DFT results

formula & symmetry & theory & surface energy [J/m2] \\
\hline
tetragonal diruthenium trisilicide (112) surface & P-4c2 & r2SCAN meta-GGA & 2.11 \\